Ga2AlSbAs2 (Cm) was studied in LDA, where its volume equals 24 Å³/atom.